Calculated properties

Task: estimate the r²SCAN+rVV10 result for SnO (001)/Sb2AsS2 (20-1).
Answer: work of separation (WoS) 0.33 J/m^2, shortest film–substrate distance 3.34 Å and interface dipole potential -0.27 eV